DFT results

tetragonal CsAuI₃ perovskite was studied in r2SCAN+rVV10, where its unit cell volume (20 atoms) equals 809.4 Å³.